DFT (r2SCAN) gives Lu2GeO5 (No. 14) an αe of 1.87, an electron-polaron binding energy Eb of 119 meV, a polaronic electron mass of 0.61 m_0, a Frohlich coupling strength for holes of 6.70 and an average energy of the polar longitudinal-optic modes of 62 meV.
DFT (r2SCAN) gives Li6ZnO4 (P42/nmc) an αe of 2.26, an electron-polaron binding energy Eb of 180 meV, a polaronic electron mass of 0.94 m_0 and an average energy of the polar longitudinal-optic modes of 77 meV.
DFT (r2SCAN) predicts that red copper oxide (Cu2O) (No. 141) has an αe of 0.439, an electron-polaron binding energy Eb of 14 meV, a polaronic electron mass of 0.79 m_0, a Frohlich coupling strength for holes of 0.702, a hole polaron stabilization energy of 22 meV and an effective mass of the hole polaron of 2.7 m_0.
DFT (r2SCAN) gives M'-erbium orthotantalate an αe of 3.36, an electron-polaron binding energy Eb of 248 meV, a polaronic electron mass of 4.1 m_0, a Frohlich coupling strength for holes of 3.60, a hole polaron stabilization energy of 267 meV and an effective mass of the hole polaron of 5.3 m_0.